Calculated properties

## HoNi₅Si₃ (Pnma)
r2SCAN meta-GGA results
N(E_F): 0.43 per eV per atom

## Co₂IrLa₈ (C2/m)
r2SCAN meta-GGA results
N(E_F): 0.94 per eV per atom

## In₂IrLa₄ (C2/m)
r2SCAN meta-GGA results
N(E_F): 1.02 per eV per atom

## Ge₂NSSr₆ (P2₁/c)
r²SCAN+rVV10 results
N(E_F): 0.57 per eV per atom

## Ti3Co2Ga (P4/mmm)
r2SCAN meta-GGA results
N(E_F): 0.57 per eV per atom

## AlFe₃ (R-3m)
r2SCAN meta-GGA results
N(E_F): 0.45 per eV per atom

## Co₂La₂Sn (C2/c)
r2SCAN meta-GGA results
N(E_F): 0.64 per eV per atom

## In₂RuZr₆ (P-62m)
r2SCAN meta-GGA results
N(E_F): 1.10 per eV per atom

## FeNb₄Ru₅ (C2/m)
r2SCAN meta-GGA results
N(E_F): 0.48 per eV per atom

## Au₂Ga₃Sc₃ (P-62m)
r2SCAN meta-GGA results
N(E_F): 0.47 per eV per atom

## Zr3Co2Zn (P4/mmm)
r2SCAN meta-GGA results
N(E_F): 0.43 per eV per atom

## InNbPd₂ (P4/mmm)
r2SCAN meta-GGA results
N(E_F): 0.65 per eV per atom

## Ca₉In₄ (I4/m)
r2SCAN meta-GGA results
N(E_F): 0.80 per eV per atom

## InIrRuZr (F-43m)
r2SCAN meta-GGA results
N(E_F): 0.072 per eV per atom

## Ga₂PdRh (P4/mmm)
r2SCAN meta-GGA results
N(E_F): 0.42 per eV per atom

## La₁₂Ni₆Te (Im-3)
r2SCAN meta-GGA results
N(E_F): 1.25 per eV per atom

## Ir₂La₆NPt (P2₁/c)
r2SCAN meta-GGA results
N(E_F): 0.80 per eV per atom

## Au₃CoY₄ (P4/mmm)
r2SCAN meta-GGA results
N(E_F): 0.55 per eV per atom

## Au₃In₂Pd₂ (C2/m)
r2SCAN meta-GGA results
N(E_F): 0.28 per eV per atom

## Ca₂Ni₃Zn (P6₃/mmc)
r2SCAN meta-GGA results
N(E_F): 0.59 per eV per atom

## Ag₉La₃Zn₂ (Immm)
r2SCAN meta-GGA results
N(E_F): 0.54 per eV per atom

## Ba₂MgZn₅ (P1)
r2SCAN meta-GGA results
N(E_F): 0.48 per eV per atom

## CuIrS₄ (P2₁/c)
r2SCAN meta-GGA results
N(E_F): 0.20 per eV per atom

## AuNi₃Sn₄Y₂ (P-4m2)
r2SCAN meta-GGA results
N(E_F): 0.42 per eV per atom

## Er₂Ni₃Si₅ (Ibam)
r2SCAN meta-GGA results
N(E_F): 0.24 per eV per atom

## Ag₂Au₉Ca₃ (Immm)
r2SCAN meta-GGA results
N(E_F): 0.25 per eV per atom

## IrSb₂Sr₆ (P-62m)
r²SCAN+rVV10 results
N(E_F): 0.38 per eV per atom

## Hf₄IrSi (P4/mcc)
r2SCAN meta-GGA results
N(E_F): 1.09 per eV per atom

## Al₁₃Zn₃ (Amm2)
r2SCAN meta-GGA results
N(E_F): 0.32 per eV per atom

## Al₂CoFeIr₂V₂ (P-4m2)
r2SCAN meta-GGA results
N(E_F): 0.52 per eV per atom

## As₄LaTh₃ (Cmmm)
r²SCAN+rVV10 results
N(E_F): 0.51 per eV per atom

## Sr3LaAl3TaO12 (Cmmm)
r2SCAN meta-GGA results
N(E_F): 0.27 per eV per atom